Computed values

1. Sc12Ni5Sb [Immm]: DFT-r2SCAN net spin moment μS from a spin-orbit calculation 1.50 μB per formula unit
2. trigonal Hf1 N1 Zr1 [P3m1]: DFT-r2SCAN net spin moment μS from a spin-orbit calculation 0.21 μB per formula unit
3. orthorhombic Ba4 Mg1 O8 Sb1 [Cmmm]: DFT-r2SCAN net spin moment μS from a spin-orbit calculation 1.00 μB per formula unit
4. triclinic Au2 Cl13 [P1̄]: r2SCAN+rVV10 net spin moment μS from a spin-orbit calculation 0.96 μB per formula unit
5. monoclinic Sc6 Se3 Sn1 [P2₁/m]: DFT-r2SCAN net spin moment μS from a spin-orbit calculation 0.48 μB per formula unit
6. monoclinic Ga1 O12 Pu3 Rb2 [C2/m]: DFT-r2SCAN net spin moment μS from a spin-orbit calculation 2.79 μB per formula unit
7. hexagonal Cl1 La5 Sn3 [P6₃/mcm]: DFT-r2SCAN net spin moment μS from a spin-orbit calculation 1.98 μB per formula unit
8. rhombohedral Ni7 Th2 [R3̄m]: DFT-r2SCAN net spin moment μS from a spin-orbit calculation 0.79 μB per formula unit
9. monoclinic Ni3 Pt4 Ti2 [C2/m]: DFT-r2SCAN net spin moment μS from a spin-orbit calculation 1.21 μB per formula unit
10. Y4PdBi [P21/m]: DFT-r2SCAN net spin moment μS from a spin-orbit calculation 0.44 μB per formula unit
11. monoclinic Au1 La2 Sn1 [P2₁/m]: DFT-r2SCAN net spin moment μS from a spin-orbit calculation 0.48 μB per formula unit
12. Y5Sn2Sb2 [Cmce]: r2SCAN+rVV10 net spin moment μS from a spin-orbit calculation 1.06 μB per formula unit